Crystal	Space group	Functional	Result
KSbBr6	P42/m	DFT-HSE06	calculated min. direct gap 2.09 eV; calculated electronic band gap Eg with SOC included 2.02 eV; calculated spin-orbit-corrected direct band-gap energy 2.02 eV
BaSr2VF8	P2/m	DFT-HSE06	calculated min. direct gap 3.53 eV